Task: estimate the SevenNet-0 (machine-learned potential) result for orthorhombic Fe4Ni (#69).
Answer: shear modulus (VRH average) 51.27 GPa, VRH Young's modulus 123.5 GPa, polycrystalline Poisson's ratio ν (Hill average) 0.204, longitudinal acoustic velocity (polycrystalline average) 4.094 km/s, transverse elastic wave velocity in the polycrystal 2.495 km/s and Debye characteristic temperature from elastic data 364.8 K

Q: What does GGA-PBE give for cubic sodium iodide (#225)?
A: The shear modulus (VRH average) is 8.33 GPa, the VRH Young's modulus is 21.11 GPa, the elastic tensor component C11 is 29.57 GPa, the elastic tensor component C12 is 7.92 GPa and the elastic tensor component C44 is 6.98 GPa.
In the lab, it shows a shear modulus of 8.4 GPa, a Young's modulus of 21.85 GPa (NaCl structure, polycrystal, 298 K, Voigt-Reuss-Hill average of single-crystal constants, from single-crystal elastic constants), a C11 of 30.25 GPa, a C12 of 9 GPa (single crystal) and a C44 of 7.3 GPa (NaCl type, single crystal, 298 K).